Calculated properties

BaPd2S4 in P2_1/m, #11 / r²SCAN / CBM shift per unit temperature at 300 K excluding lattice expansion: -0.22 meV/K / CBM ZPR (fixed lattice): -37 meV / fixed-lattice ΔE_CBM(300 K): -84 meV
monoclinic ferroelectric tin thiohypodiphosphate / r²SCAN / CBM shift per unit temperature at 300 K excluding lattice expansion: -0.47 meV/K / CBM ZPR (fixed lattice): -86 meV / fixed-lattice ΔE_CBM(300 K): -192 meV
chalcopyrite Ga0.5Al0.5As / r²SCAN / temperature coefficient of the valence band edge at 300 K (fixed lattice): 0.17 meV/K / zero-point renormalization of the valence band maximum at fixed lattice parameters: 30 meV / VBM renormalization at 300 K without thermal expansion: 65 meV
β-silicon nitride / r²SCAN / temperature coefficient of the valence band edge at 300 K (fixed lattice): 0.13 meV/K / zero-point renormalization of the valence band maximum at fixed lattice parameters: 200 meV / VBM renormalization at 300 K without thermal expansion: 217 meV
ordered In0.75Ga0.25N in Cm, #8 / r²SCAN / temperature coefficient of the valence band edge at 300 K (fixed lattice): 0.12 meV/K / zero-point renormalization of the valence band maximum at fixed lattice parameters: 60 meV / VBM renormalization at 300 K without thermal expansion: 84 meV
ordered Ge0.75Si0.25O2 in P3_221, #154 / r²SCAN / temperature coefficient of the valence band edge at 300 K (fixed lattice): 0.65 meV/K / zero-point renormalization of the valence band maximum at fixed lattice parameters: 462 meV / VBM renormalization at 300 K without thermal expansion: 586 meV
ordered CdTe0.75Se0.25 in P-43m, #215 / r²SCAN / temperature coefficient of the valence band edge at 300 K (fixed lattice): 0.15 meV/K / zero-point renormalization of the valence band maximum at fixed lattice parameters: 23 meV / VBM renormalization at 300 K without thermal expansion: 57 meV
AuP in Imma, #74 / r²SCAN / temperature coefficient of the valence band edge at 300 K (fixed lattice): 0.38 meV/K / zero-point renormalization of the valence band maximum at fixed lattice parameters: 40 meV / VBM renormalization at 300 K without thermal expansion: 130 meV